Computed values

* BiInO3 (Pna21): HSE06+D3 total magnetic moment per formula unit 0.00 μ_B
* WMn2B4 (Immm): r²SCAN total spin moment 4.19 μB per formula unit
* CrSbTe (P21/c): r²SCAN+rVV10 magnetic moment 3.02 μB/formula unit
* LaRhO3 (Pbcm): HSE06 net magnetic moment 0.00 μB/formula unit
* GdPd2Sn3 (Pbcm): PBE+U magnetic moment 0.00 μB/formula unit
* TlCuZnS2 (I-4m2): r²SCAN magnetic moment per formula unit 0.00 μB
* Zr4Mn3Fe3Si2 (P-6m2): r²SCAN magnetic moment per formula unit 5.51 μB
* AlWCl8 (Cmcm): r²SCAN+U+rVV10 (remark: the magnetic order is undecided) net magnetic moment 1.0 μB per formula unit
* MoNbSeTe3 (P3m1): HSE06 (remark: another spin order may be lower) total magnetic moment 0.95 μB per formula unit
* Hf4CoSe8 (C2/m): HSE06 (remark: another spin order may be lower) magnetic moment per formula unit 1.98 μB
* Mg24HgZn7O32 (P4/mmm): r²SCAN total spin moment 0.00 μB per formula unit
* HgIn2GaSnP5 (C2): r²SCAN+rVV10 total magnetic moment 0.00 μB/formula unit
* HfCO4 (P1): r²SCAN+rVV10 magnetic moment 0.00 μB per formula unit
* CuZnO2 (Pmc21): rSCAN (remark: another spin order may be lower) net magnetic moment 1.00 μB per formula unit
* NbCo2Al3 (P4/mmm): r²SCAN magnetic moment 0.00 μB per formula unit
* Cu2AuVSe4 (P-42m): r²SCAN net moment per formula unit 0.00 μB
* Al4Si12C15 (I-43m): HSE06 total magnetic moment per formula unit 0.00 μB
* Hf3P4 (C2/m): r²SCAN+rVV10 magnetic moment per formula unit 0.00 μB
* Na2LiPuI6 (R3): r²SCAN+rVV10 total magnetic moment per formula unit 5.0 μB
* YH (P42/mmc): r²SCAN+rVV10 total magnetic moment 0.00 μB/formula unit
* Na2LiPd4In (P4/mmm): r²SCAN net moment 0.00 μB/formula unit
* Mg5Ni2O8 (I4/mmm): r²SCAN+U net moment 3.51 μB/formula unit
* CaVHO2 (P4/mmm): HSE06 total magnetic moment 0.00 μB per formula unit
* clinopyroxene LiCrGe2O6 (P21/c): revPBE magnetic moment 3.0 μB per formula unit
* RuSi2 (Cmce): r²SCAN net magnetic moment 0.00 μB per formula unit
* MoFe3Co (Cm): PBEsol (remark: another spin order may be lower) total magnetic moment 7.84 μB per formula unit
* CuSeO4·H2O (P-1): r²SCAN+U magnetic moment per formula unit 1.00 μB
* CeCuSe2 (P21/c): r²SCAN total magnetic moment 1.0 μB per formula unit
* MgTiPt2 (P4/mmm): HSE06 (remark: other calculations of this phase find no net moment) total magnetic moment 0.75 μB per formula unit
* rock-salt ZrN (Fm-3m): r²SCAN magnetic moment per formula unit 0.00 μB
* HfMoO5 (Pnma): HSE06+D3 magnetic moment per formula unit 0.00 μB
* La3SnGe (Fmmm): r²SCAN total magnetic moment per formula unit 0.00 μ_B